At the r2SCAN meta-GGA level, IrLa₂Pd (Amm2, no. 38) shows a second-order elastic constant C44 of 16.8 GPa, a second-order elastic constant C55 of 38.0 GPa and a second-order elastic constant C66 of 25.0 GPa.